First-principles data

When Ti3NbPd8 (Immm) is calculated with DFT-PBEsol (remark: doubtful: the cell and its end members may not have kept one structure), the alloy formation enthalpy from the I4/mmm parent compounds NbPd₂ and TiPd₂ is -7.255 meV atom⁻¹.